According to r2SCAN meta-GGA, monoclinic La2Te4O11 in C2/c has a √⟨u_a²⟩ of O at 298 K of 0.107 Å, a root mean square displacement (RMSD) of O along the crystallographic b axis at 298 K of 0.114 Å and a √⟨u_c²⟩ of O at 298 K of 0.119 Å.

At the r2SCAN meta-GGA level, BaLaBS4 in P21/m shows a √⟨u_a²⟩ of B at 298 K of 0.098 Å, a root mean square displacement (RMSD) of B along the crystallographic b axis at 298 K of 0.098 Å, a √⟨u_c²⟩ of B at 298 K of 0.098 Å, a √⟨u_a²⟩ of S at 298 K of 0.107 Å, a root mean square displacement (RMSD) of S along the crystallographic b axis at 298 K of 0.116 Å and a √⟨u_c²⟩ of S at 298 K of 0.098 Å.

According to r2SCAN meta-GGA, monoclinic TaSbO5 in C2/c has a √⟨u_a²⟩ of O at 298 K of 0.083 Å, a root mean square displacement (RMSD) of O along the crystallographic b axis at 298 K of 0.079 Å and a √⟨u_c²⟩ of O at 298 K of 0.093 Å.

At the r2SCAN+rVV10 level, 3R-MoTe2 in R3m shows a √⟨u_c²⟩ of Mo at 298 K of 0.086 Å, a square root of the mean-square displacement (MSD) of Mo along an axis normal to c at 298 K of 0.077 Å, a √⟨u_c²⟩ of Te at 298 K of 0.090 Å and a square root of the mean-square displacement (MSD) of Te along an axis normal to c at 298 K of 0.082 Å.

At the r2SCAN meta-GGA level, rhombohedral Nb2Ru3Sn2 in R3m shows a √⟨u_c²⟩ of Nb at 298 K of 0.060 Å, a square root of the mean-square displacement (MSD) of Nb along an axis normal to c at 298 K of 0.060 Å, a √⟨u_c²⟩ of Ru at 298 K of 0.057 Å, a square root of the mean-square displacement (MSD) of Ru along an axis normal to c at 298 K of 0.057 Å, a √⟨u_c²⟩ of Sn at 298 K of 0.064 Å and a square root of the mean-square displacement (MSD) of Sn along an axis normal to c at 298 K of 0.062 Å.

According to r2SCAN meta-GGA, rhombohedral NaCd2Zn2P3 in R-3m has a √⟨u_c²⟩ of P at 298 K of 0.128 Å and a square root of the mean-square displacement (MSD) of P along an axis normal to c at 298 K of 0.098 Å.

According to r2SCAN+U, monoclinic NiTi2O2(PO4)2 in P2_1/c has a √⟨u_a²⟩ of Ni at 298 K of 0.074 Å, a root mean square displacement (RMSD) of Ni along the crystallographic b axis at 298 K of 0.067 Å, a √⟨u_c²⟩ of Ni at 298 K of 0.073 Å, a √⟨u_a²⟩ of Ti at 298 K of 0.062 Å, a root mean square displacement (RMSD) of Ti along the crystallographic b axis at 298 K of 0.065 Å and a √⟨u_c²⟩ of Ti at 298 K of 0.062 Å.

At the r2SCAN meta-GGA level, monoclinic Ba2GeO4 in P2_1/c shows a √⟨u_a²⟩ of O at 298 K of 0.127 Å, a root mean square displacement (RMSD) of O along the crystallographic b axis at 298 K of 0.113 Å and a √⟨u_c²⟩ of O at 298 K of 0.127 Å.

At the r2SCAN meta-GGA level, orthorhombic CuScSnS4 in Imma shows a √⟨u_a²⟩ of Cu at 298 K of 0.130 Å, a root mean square displacement (RMSD) of Cu along the crystallographic b axis at 298 K of 0.104 Å, a √⟨u_c²⟩ of Cu at 298 K of 0.113 Å, a √⟨u_a²⟩ of Sc at 298 K of 0.090 Å, a root mean square displacement (RMSD) of Sc along the crystallographic b axis at 298 K of 0.098 Å and a √⟨u_c²⟩ of Sc at 298 K of 0.100 Å.

At the r2SCAN+U level, MnSn2O6 in P42/mnm shows a √⟨u_c²⟩ of Mn at 298 K of 0.047 Å, a square root of the mean-square displacement (MSD) of Mn along an axis normal to c at 298 K of 0.053 Å, a √⟨u_c²⟩ of Sn at 298 K of 0.047 Å, a square root of the mean-square displacement (MSD) of Sn along an axis normal to c at 298 K of 0.056 Å, a √⟨u_c²⟩ of O at 298 K of 0.061 Å and a square root of the mean-square displacement (MSD) of O along an axis normal to c at 298 K of 0.076 Å.

According to r2SCAN+U, Ca2AlCrO5 in Ima2 has a √⟨u_a²⟩ of Cr at 298 K of 0.066 Å, a root mean square displacement (RMSD) of Cr along the crystallographic b axis at 298 K of 0.051 Å, a √⟨u_c²⟩ of Cr at 298 K of 0.052 Å, a √⟨u_a²⟩ of O at 298 K of 0.078 Å, a root mean square displacement (RMSD) of O along the crystallographic b axis at 298 K of 0.075 Å and a √⟨u_c²⟩ of O at 298 K of 0.087 Å.

At the r2SCAN+rVV10 level, monoclinic Gd2Cl3 in C2/m shows a √⟨u_a²⟩ of Gd at 298 K of 0.102 Å, a root mean square displacement (RMSD) of Gd along the crystallographic b axis at 298 K of 0.093 Å, a √⟨u_c²⟩ of Gd at 298 K of 0.104 Å, a √⟨u_a²⟩ of Cl at 298 K of 0.111 Å, a root mean square displacement (RMSD) of Cl along the crystallographic b axis at 298 K of 0.118 Å and a √⟨u_c²⟩ of Cl at 298 K of 0.112 Å.